Calculated properties

MgTiF6 in R-3 by r²SCAN → total spin moment 0.00 μB per formula unit